formula; symmetry; theory; energy above hull [meV/atom]; cohesive energy [eV/atom]; states at Fermi level [per eV per atom]; unenhanced Sommerfeld coefficient [mJ/(mol K²)]; density [g/cm³]; formation energy with spin-orbit coupling [eV/atom]
Zr2HfK2S6; #12; r²SCAN; 0.0; 5.20; 0.37; 9.6; 3.94; -1.820